Simulation summary

crystal; symmetry; method; result
Sr3Ir2O9; R-3m; DFT (r2SCAN); "conventional cell volume (hexagonal axes, 42 atoms) 530.9 Å³; volume per atom 12.64 Å³"
PbSiSb2; P3m1; DFT (PBEsol); "conventional cell volume 128.3 Å³; number of atoms in the cell 4; volume per atom 32.07 Å³"